First-principles data

compound, space group, system, theory, remark, result
FeMoB2, No. 38, -, r²SCAN, -, mean Bader basin volume (Mo) 12.2 Å³; mean Bader basin volume (Fe) 9.4 Å³; mean Bader basin volume (B) 7.9 Å³
TlHg2Li3, No. 123, -, r²SCAN, -, states at the Fermi level per eV per atom of its element (Hg 5d) 0.009; states at the Fermi level per eV per atom of its element (Tl 6s) 0.066; states at the Fermi level per eV per atom of its element (Tl 6p) 0.55
HfRb2F6, No. 164, -, r2SCAN shifted to the HSE06 gap, -, refractive index at long wavelengths 1.48; electronic permittivity 2.18; refractive index at 589 nm 1.48; birefringence at long wavelengths 0.016; birefringence at 589 nm 0.017; Abbe number 97
copper indium diselenide (110)/zinc germanium arsenide (110) heterojunction, -, -, r2SCAN+rVV10 with HSE06 band edges, not checked against measurements, valence offset (film less substrate) -0.40 eV; conduction offset (film less substrate) -0.68 eV
Al3FeSc3Ge2, No. 189, -, "Meep, on r2SCAN", -, wire-grid extinction ratio at 248 nm 30.4 dB; wire-grid transmittance at 248 nm 47 %
ZrLaBaN3, No. 11, -, HSE06, -, calculated least direct gap 1.73 eV; calculated band gap with spin-orbit coupling 1.73 eV
Al2Zn4Sr3, No. 12, -, r²SCAN, "metallic, and in good metals electrons carry most of the heat", bulk over shear modulus 1.85; longitudinal sound speed 3.96 km/s; transverse sound speed 2.22 km/s; mean sound speed 2.47 km/s; Debye temperature 252 K; minimum lattice thermal conductivity 0.55 W/(m K)
Sc2Te0.312S2.688, No. 70, chemically disordered alloy, r2SCAN+rVV10, -, mean nearest neighbour distances (Sc–Te) 2.84 Å; mean nearest neighbour distances (Sc–S) 2.59 Å
CeHfGe2O8, I-4m2, -, r²SCAN, -, energy above hull 59 meV/atom; cohesive energy 6.14 eV/atom; density 6.53 g/cm³; formation energy with spin-orbit coupling -2.739 eV/atom
Ir2Fe, No. 164, -, r2SCAN + spin-orbit coupling, -, magnetic anisotropy constant 12.0 MJ/m³; magnetic anisotropy energy 3.1 meV per magnetic atom
Al3GaInSb5, No. 8, -, PET-OMat-S+D3(BJ) (machine-learned potential), -, shear modulus (Hill average) 25.51 GPa; Young's modulus (Hill average) 65.48 GPa; Poisson's ratio (Hill average) 0.283; Vickers hardness (empirical estimate) 3.852 GPa; longitudinal speed of sound in a polycrystal 4.186 km/s; transverse speed of sound in a polycrystal 2.301 km/s
GaGeTe, R-3m, -, r2SCAN+rVV10, -, volume 28 Å³/atom